cubic SiC<sub>3</sub> [F-43m, no. 216]
functional: QSGW
minimum vertical gap E<sub>g</sub>,dir in qsGW: 3.12 eV